Calculated properties

Compound & Space group & Functional & Mean atomic volume [Å³/atom] \\
\hline
BaMgSb2 & I4/mmm & r²SCAN+rVV10 & 32.0 \\